Calculations on C15 Ru2La with r2SCAN meta-GGA yield a unit cell volume of 452.2 Å³ and a number of atoms in the cell of 24.
Calculations on rhombohedral Cr2S3 (space group R-3) with r2SCAN meta-GGA yield a cell volume V (hexagonal axes) of 516.6 Å³ and a number of atoms in the cell of 30.
Calculations on tetragonal PtCaGeSi2 (space group I4mm) with r2SCAN meta-GGA yield a cell volume of 183.5 Å³, a number of formula units Z of 2 and a volume per atom of 18.35 Å³.
Calculations on monoclinic In5Au3Ag2 (space group Pm) with r2SCAN meta-GGA yield a cell volume V of 216.8 Å³, a number of atoms in the cell of 10 and a volume per atom of 21.68 Å³.
With SevenNet-0 (machine-learned potential), we obtain for orthorhombic GaAlCuTe4 (space group P222) a cell volume V (Z = 1) of 212.5 Å³ and a volume per atom of 30.35 Å³.
Calculations on CuPN2 (space group I-42d) with r2SCAN meta-GGA yield a unit cell volume (16 atoms) of 153.1 Å³ and a volume per atom of 9.570 Å³.
With PET-OMat-S (machine-learned potential), we obtain for In3Al3N5P (space group P3m1) a cell volume V (Z = 1) of 173.3 Å³.
Calculations on orthorhombic VNbO5 (space group Pnma) with r2SCAN meta-GGA yield a cell volume (28 atoms) of 462.0 Å³.
Calculations on orthorhombic BiSnCaBa (space group Pmmm) with PET-OMAD-S (machine-learned potential) yield a volume of the unit cell of 130.0 Å³ and a number of atoms in the cell of 4.
Calculations on cubic InAu (space group Pm-3m) with PET-OMat-S (machine-learned potential) yield a unit cell volume of 43.12 Å³, a number of formula units Z of 1 and a volume per atom of 21.56 Å³.
Calculations on In2AlSb2As (space group P3m1) with PBE+D3 yield a unit cell volume of 189.4 Å³, a number of atoms in the cell of 6 and a volume per atom of 31.57 Å³.
With DFT (PBEsol), we obtain for monoclinic Al2Ag2STe3 (space group C2) a volume of the unit cell of 436.3 Å³, a number of atoms in the cell of 16 and a volume per atom of 27.27 Å³.
Calculations on monoclinic RuYH4 (space group P21/c) with r2SCAN meta-GGA yield a unit cell volume (24 atoms) of 214.8 Å³.
Calculations on rhombohedral Al2MgTe4 (space group R-3m) with rev-vdW-DF2 yield a unit cell volume (hexagonal axes) of 652.1 Å³ and a number of formula units Z of 3.
Calculations on cubic Ir2Gd (space group Fd-3m) with BLYP yield a volume of the unit cell of 462.0 Å³, a number of formula units Z of 8 and a volume per atom of 19.25 Å³.
Calculations on monoclinic In2GeHfO7 (space group Cm) with DFT (PBE) yield a cell volume of 319.9 Å³ and a number of atoms in the cell of 22.
With r2SCAN meta-GGA, we obtain for Sr2IrZn3Sn4 (space group P-4m2) a cell volume of 237.2 Å³, a number of atoms in the cell of 10 and a volume per atom of 23.72 Å³.
Calculations on ZrPtGa (space group P63/mmc) with HSE06 hybrid DFT yield a unit cell volume (6 atoms) of 102.9 Å³.
With PET-OMat-S (machine-learned potential), we obtain for hexagonal InP (space group P63/mmc) a conventional cell volume (Z = 2) of 86.58 Å³.
With r2SCAN meta-GGA, we obtain for orthorhombic IrHo3B7 (space group Cmcm) a volume of the conventional unit cell (44 atoms) of 506.4 Å³ and a volume per atom of 11.51 Å³.
Calculations on LaAuAl6 (space group P4/mmm) with PET-OMAD-S (machine-learned potential) yield a unit cell volume (Z = 1) of 157.4 Å³.
With r2SCAN meta-GGA, we obtain for hexagonal Ag2Sr2I (space group P-6m2) a volume of the conventional unit cell of 169.7 Å³, a number of formula units Z of 1 and a volume per atom of 33.93 Å³.
With DFT (PBEsol), we obtain for orthorhombic K4SiGeP4 (space group I222) a cell volume V of 543.6 Å³ and a number of formula units Z of 2.
Calculations on hexagonal CuBa2S3 (space group P-6) with PET-OMat-S (machine-learned potential) (remark: doubtful: it relaxed to a cell whose proportions differ from the given one's by over 8%) yield a conventional cell volume (6 atoms) of 213.6 Å³.